DFT results

compound & space group & system & functional & remark & result \\
\hline
CaIn2Te4 & I4/m & - & r²SCAN+rVV10 & - & in-plane (ab) hole effective mass 1.6 m_0; c-axis hole mass m_h,c 0.23 m_0 \\
Y2Ir5AlB2 & P4/mbm & - & r2SCAN & - & EFG V_zz (Y) 7.28 ×10²¹ V/m²; electric field gradient asymmetry η at the yttrium nucleus 0.57; EFG V_zz (Al) 1.48 ×10²¹ V/m²; electric field gradient asymmetry η at the aluminum nucleus 0.00; modulus of the aluminum nuclear quadrupole coupling e²Qq/h 5.26 MHz; maximum aluminum nuclear quadrupole resonance (NQR) frequency 1.58 MHz \\
YCu2GaAl & Imm2 & - & r2SCAN & - & reflectivity (450 nm) 42 %; reflectivity (550 nm) 42 %; reflectivity (633 nm) 61 %; reflectivity (650 nm) 64 % \\
Bi2CuO4 & P4/ncc & (001) surface, slab: large & RPBE & relaxed again to a volume 9% larger than its try's & energy of adsorption of OH (GGA-RPBE) 0.93 eV \\
C32H32N2O2 & P-1 & - & r²SCAN+rVV10 & - & K/G 2.66; speed of sound (longitudinal) 4.10 km s⁻¹; shear wave velocity 2.05 km s⁻¹; average acoustic velocity 2.30 km s⁻¹; Debye temperature T_D 329 K; minimal lattice thermal conductivity (k_min) 1.1 W/(m·K) \\
AgCd2GaS4 & I-42m & - & r2SCAN & - & Ag RMS displacement per axis at 298 K 0.170 Å; Cd RMS displacement per axis at 298 K 0.131 Å; Ga RMS displacement per axis at 298 K 0.105 Å; S RMS displacement per axis at 298 K 0.114 Å \\
Eu3Fe2C6 & P6_3/m & - & PBE+U & - & formation energy from the elements 0.0 eV atom⁻¹ \\
SrMgPd2Ga4 & R-3m & - & r2SCAN & - & bare intraband plasma frequency ħω_p 5.00 eV; minimum Drude plasma frequency over polarization directions 2.94 eV; lowest plasmon energy ħω_pl 12.73 eV; plasmonic figure of merit −ε′/ε″ at 633 nm 0.26; solar absorptivity of the opaque material 41 %; light transmittance τ_v of a 10 nm layer 37 % \\